Computed values

[r2SCAN] Sr2ZnRuO5 in Cmc21: m_h* (∥ a) = 0.97 m_0, hole effective mass along the c axis = 21 m_0
[r2SCAN] Y5Co2Au in I4/mcm: closest Co–Co contact distance = 2.22 angstrom, minimum Y–Co interatomic distance = 2.91 angstrom, minimum Y–Au interatomic distance = 3.13 angstrom